DFT results

ilmenite-type magnesium metagermanate [R-3, no. 148], at 12 GPa by GLLB-SC (remark: doubtful) => hole mass (harmonic mean over directions) 2.208 m_e
tetragonal Al₂AsSb [P-4m2, no. 115], +1.5% biaxial strain in the (001) plane, other dimensions held by PBEsol => hole mass (harmonic mean over directions) 0.170 m_e, energy relative to the unstrained cell 4.853 meV/atom, mean in-plane stress, positive in tension 1.951 GPa
NiTiGe half-Heusler by MS2 => hole mass (harmonic mean over directions) 0.839 m_e
zinc-blende CdTe [F-43m] by r2SCAN => hole mass (harmonic mean over directions) 0.206 m_e [expt.: hole mass = 0.66 m_e (zincblende)]
rutile SnO2 [P42/mnm], at 8 GPa by PBEsol => hole mass (harmonic mean over directions) 1.335 m_e
Zn2STe [R3m], -0.5% uniaxial strain along [0001] by GLLB-SC => hole mass (harmonic mean over directions) 0.261 m_e
cubic AlB₃N₄ [P-43m, no. 215] by PBEsol => hole mass (harmonic mean over directions) 0.655 m_e, shear modulus (Hill average) 243.9 GPa, Young's modulus (Hill average) 582.1 GPa, elastic constant C11 559.7 GPa, elastic constant C12 194.2 GPa
defect chalcopyrite cadmium aluminum selenide by PBEsol+D3 (remark: doubtful) => hole mass (harmonic mean over directions) 0.406 m_e